First-principles data

| Compound | Space group | System | observed | Theory | Result |
|---|---|---|---|---|---|
| chalcopyrite copper gallium telluride | I4̄2d, no. 122 | silver on the copper site (Ag_Cu), dopant: Ag, 25% | undoped CuGaTe2 (chalcopyrite, I-42d): band gap 1.23 eV | evGW0@r2SCAN | calculated maximum bandgap in the neighbourhood of the Fermi energy 1.129 eV; calculated HOMO-LUMO gap 1.129 eV |
| MgHgZn2Se4 | I-42m | - | - | HSE06 | calculated maximum bandgap in the neighbourhood of the Fermi energy 1.942 eV; calculated HOMO-LUMO gap 1.942 eV |
| F₁₁NaVZr₂ | C2/m, no. 12 | tantalum on the vanadium site (Ta_V), 1-in-4 replacement | - | HSE12 | calculated maximum bandgap in the neighbourhood of the Fermi energy 2.171 eV; calculated HOMO-LUMO gap 1.426 eV; total spin magnetic moment of the cell 6 μ_B; largest on-site spin moment 2.470 μ_B |
| cubic Y2O3 | Ia-3 | H substituting for O, 1 in 24 | undoped Y2O3 (cubic, Ia-3): band gap 5.6 eV | PBEsol | calculated maximum bandgap in the neighbourhood of the Fermi energy 3.493 eV; calculated HOMO-LUMO gap 0.508 eV |